DFT results

rhombohedral MgLaAg2 [R-3m] was studied in PET-OMAD-S (machine-learned potential), where its conventional cell volume (hexagonal axes, 12 atoms) equals 284.0 Å³.
Within r2SCAN+rVV10, triclinic TaNbMoSe6 [P1] is found to have a conventional cell volume of 193.9 Å³, a number of formula units Z of 1 and a volume per atom of 21.54 Å³.